Formula & Space group & Theory & Result \\
\hline
GaInAsP & Cc & PBEsol & cell volume V 381.8 Å³; number of formula units Z 4 \\
Al$_3$Nb$_2$ & P4/m & r²SCAN & volume of the unit cell 163.6 Å³; number of atoms in the cell 10 \\